First-principles data

K2Pt2Ge [No. 164] | r²SCAN | volume of the conventional unit cell (5 atoms): 170.0 Å³
Pt2Au3 [No. 166] | r²SCAN | volume of the conventional unit cell (hexagonal axes): 248.4 Å³ | number of formula units Z: 3
BiAuS2 [No. 227] | r²SCAN+D4 | volume of the conventional unit cell: 1379 Å³ | number of formula units Z: 16
wurtzite InSb [P63mc] | PET-OMAD-S (machine-learned potential) | volume of the conventional unit cell (Z = 2): 138.4 Å³ | volume per atom: 34.61 Å³
V2GaO4 [No. 227] | PET-MAD-S 1.6 (machine-learned potential) | volume of the conventional unit cell: 562.7 Å³ | number of atoms in the cell: 56 | volume per atom: 10.05 Å³
MnFe6Co [No. 38] | MEAM (force field) | volume of the conventional unit cell: 187.0 Å³ | number of atoms in the cell: 16
Th2CF2 [No. 164] | r²SCAN | volume of the conventional unit cell (Z = 1): 85.60 Å³
La4GeAs2Se [No. 10] | r²SCAN+rVV10 | volume of the conventional unit cell: 235.5 Å³ | number of formula units Z: 1